1. CaGe(PO4)2 [No. 12], (11-2) slab, O termination above O: DFT-r2SCAN position of filled surface states above the valence band edge 0.49 eV, surface LUMO depth below the bulk conduction band minimum 0.30 eV, isotropic surface stress f (tensile positive) 1.8 N/m